Computed values

## Au1 Pd4 Sc1 (Cmmm, No. 65)
r2SCAN meta-GGA results
interband ε2 (0.5 eV): 42
interband ε2 (0.75 eV): 35
interband ε2 (1 eV): 34
interband ε2 (1.25 eV): 29
interband ε2 (1.5 eV): 25
interband ε2 (2 eV): 24

## ZnW2O6 (Cc)
r2SCAN+U results
effective density of valence states at 300 K: 4.2e+20 per cm³
distance to the next valence band of its spin: 0.00 eV
distance to the valence top of the other spin: 0.01 eV

## HfZr2Mg3 (I4/mmm), -2% biaxial strain in the (110) plane
r2SCAN meta-GGA results
strain normal to the (110) plane: 3.222 %

## Bi2MoO6 (P42/mnm)
r2SCAN meta-GGA results
mean Bader charge (Bi): 2.05 e
mean Bader charge (Mo): 2.85 e
mean Bader charge (O): -1.16 e

## Al2 Ge1 O4 (Ama2, No. 40), at 600 K
r2SCAN meta-GGA results
median free path (heat carriers): 24 nm
median speed (heat carriers): 3.2 km/s
median lifetime (heat carriers): 6.9 ps

## TiN(100)/AlGaN2(010) [wurtzite (10-10)] interface
r2SCAN+rVV10 results
remark: this method failed a lab check: work of separation
work of separation: 1.49 J/m²

## Ge1 Se1 Te1 (P-3m1, No. 164)
MACE-MPA-0 (machine-learned potential) results
remark: doubtful: it includes the strain energy of another functional's geometry
formation energy: -0.1 eV/atom

## Si-N-O glass (40 at.% N and 20 at.% O, balance Si), H_N, mean over sites
HSE06 hybrid DFT results
remark: this method failed its lab check in oxides; a learned potential made the glass
transition level above valence band (+2/0): 1.51 eV
transition level below conduction band (+2/0): 3.18 eV

## Ag5 Cl8 La1 (I-4, No. 82)
r2SCAN meta-GGA results
formation energy: -1.2 eV/atom

## Mn2 Si2 Y1 (I4/mmm, No. 139)
DFT (PBEsol) results
lowest optical phonon at the zone centre (negative if imaginary): 172.6 cm⁻¹

## Cd1 Ga1 Li1 Zn2 (I-4m2, No. 119)
HSE06 hybrid DFT results
remark: doubtful: it relaxed to a cell whose proportions differ from the given one's by over 8%
lowest optical phonon at the zone centre (negative if imaginary): 56.61 cm⁻¹

## F3 Mo1 O2 Tl1 (Imma, No. 74)
r2SCAN+rVV10 results
energy above hull: 0.0 meV/atom
cohesive energy: 4.74 eV/atom
density: 5.78 g/cm³
formation energy with spin-orbit coupling: -2.325 eV/atom